Simulation summary

When OsGa3 (P42/mnm) (at 300 K) is calculated with r2SCAN, the phonon frequency below which 50% of the heat is carried for a grain size of 100 nm is 65 1/cm and the phonon frequency below which 90% of the heat is carried for a grain size of 100 nm is 137 1/cm.

When Ba3Fe2O6 (I4/mmm) (at 600 K) is calculated with r2SCAN+U, the phonon frequency below which 50% of the heat is carried for a grain size of 100 nm is 66 1/cm and the phonon frequency below which 90% of the heat is carried for a grain size of 100 nm is 323 1/cm.

We ran r2SCAN+U on CaNiRuO6 (C2) (at 300 K) and found that its phonon frequency below which 50% of the heat is carried for a grain size of 100 nm is 81 1/cm and its phonon frequency below which 90% of the heat is carried for a grain size of 100 nm is 189 1/cm.

When Sr2BN2F (Pnma) (at 600 K) is calculated with r2SCAN, the phonon frequency below which 50% of the heat is carried for a grain size of 100 nm is 59 1/cm and the phonon frequency below which 90% of the heat is carried for a grain size of 100 nm is 148 1/cm.

When Ba(N3)Cl (P21/m) (at 300 K) is calculated with r2SCAN, the phonon frequency below which 50% of the heat is carried for a grain size of 100 nm is 54 1/cm.

When ordered BaHf0.5Ti0.5N2 (P4mm) (at 300 K) is calculated with r2SCAN, the phonon frequency below which 50% of the heat is carried for a grain size of 100 nm is 85 1/cm and the phonon frequency below which 90% of the heat is carried for a grain size of 100 nm is 383 1/cm.

When ZnMnIrO6 (P-31c) (at 300 K) is calculated with r2SCAN+U, the phonon frequency below which 50% of the heat is carried for a grain size of 100 nm is 85 1/cm and the phonon frequency below which 90% of the heat is carried for a grain size of 100 nm is 261 1/cm.

When cobalt metastannate (R-3) (at 600 K) is calculated with r2SCAN+U, the phonon frequency below which 50% of the heat is carried for a grain size of 100 nm is 85 1/cm and the phonon frequency below which 90% of the heat is carried for a grain size of 100 nm is 223 1/cm.

When CoScTe (F-43m) (at 300 K) is calculated with r2SCAN, the phonon frequency below which 50% of the heat is carried for a grain size of 100 nm is 106 1/cm and the phonon frequency below which 90% of the heat is carried for a grain size of 100 nm is 182 1/cm.

We ran r2SCAN on Mg2Si5N8 (Cc) (at 600 K) and found that its phonon frequency below which 50% of the heat is carried for a grain size of 100 nm is 100 1/cm and its phonon frequency below which 90% of the heat is carried for a grain size of 100 nm is 571 1/cm.

We ran r2SCAN on YWN3 (R3c) (at 300 K) and found that its phonon frequency below which 50% of the heat is carried for a grain size of 100 nm is 87 1/cm and its phonon frequency below which 90% of the heat is carried for a grain size of 100 nm is 310 1/cm.

When In2SnS (I-42d) (at 600 K) is calculated with r2SCAN+rVV10, the phonon frequency below which 50% of the heat is carried for a grain size of 100 nm is 33 1/cm and the phonon frequency below which 90% of the heat is carried for a grain size of 100 nm is 102 1/cm.

We ran r2SCAN on ZnSnAsP (R3m) (at 600 K) and found that its phonon frequency below which 50% of the heat is carried for a grain size of 100 nm is 60 1/cm and its phonon frequency below which 90% of the heat is carried for a grain size of 100 nm is 99 1/cm.

When double perovskite Sr2YBiO6 (at 600 K) is calculated with r2SCAN, the phonon frequency below which 50% of the heat is carried for a grain size of 100 nm is 62 1/cm and the phonon frequency below which 90% of the heat is carried for a grain size of 100 nm is 195 1/cm.

When Ba2MnZrO6 (Fm-3m) (at 300 K) is calculated with r2SCAN+U, the phonon frequency below which 50% of the heat is carried for a grain size of 100 nm is 110 1/cm and the phonon frequency below which 90% of the heat is carried for a grain size of 100 nm is 335 1/cm.

We ran r2SCAN on SrZnAsF (P4/nmm) (at 300 K) and found that its phonon frequency below which 50% of the heat is carried for a grain size of 100 nm is 68 1/cm and its phonon frequency below which 90% of the heat is carried for a grain size of 100 nm is 228 1/cm.